Calculated properties

Within DFT (PBEsol), Mg₂CdN₂ (I4/mmm) (in the Mg₂ZnN₂ lattice) is found to have a lowest ω_opt(Γ) (< 0 if imaginary) of 105.2 1/cm.
A two-dimensional crystal of Nb₂CSTe (P3m1) (layer count 1) was studied in rVV10, where its cleavage energy equals 0.61 J/m².